First-principles data

With DFT (r2SCAN), we obtain for a H interstitial defect in Li5As4 (space group C2/m) a binding energy for single-H insertion of -0.48 eV, a volume occupied by a single inserted H atom of 5.3 Å³ and a ΔM_tot of the cell on adding one H atom of 0.00 Bohr magnetons.
With DFT (r2SCAN), we obtain for a H interstitial defect in ordered Hf0.25Ti0.75N (space group I4/mmm) a binding energy for single-H insertion of -2.14 eV, a volume occupied by a single inserted H atom of 2.9 Å³ and a ΔM_tot of the cell on adding one H atom of 0.00 Bohr magnetons.
With DFT (r2SCAN), we obtain for a H interstitial defect in Au2In3 (space group P6_3/mmc) (remark: in a cell of 30 atoms) a binding energy for single-H insertion of -0.78 eV and a volume occupied by a single inserted H atom of 7.3 Å³.